DFT results

compound & space group & theory & remark & highest optical phonon frequency at Γ [cm⁻¹] \\
\hline
Al₂Ni & No. 63 & PBEsol & without LO-TO splitting & 419 \\